First-principles data

Q: What does r²SCAN give for ScAl3O6 (Ia-3)?
A: The total spin moment is 0.00 μB/formula unit.

Q: What does r2SCAN+rVV10 give for RbK2P (Fm-3m)?
A: The total spin moment is 0.00 μB/formula unit.